DFT results

crystal, symmetry, case, method, remark, electronic heat capacity coefficient γ [mJ/(mol K²)]
Ni3Pt2Ag, Cm, on the lattice of Ru3Pt2Ag, PBEsol+DMFT, -, 84.06
CoIr6Al, P4/mmm, -, PBEsol+DMFT, -, 17.928
Y3Fe2Hg, P4/mmm, -, PBEsol+DMFT, not the ground state, 53.412
HfFeNiSi2, I-4m2, -, PBEsol+DMFT, -, 10.410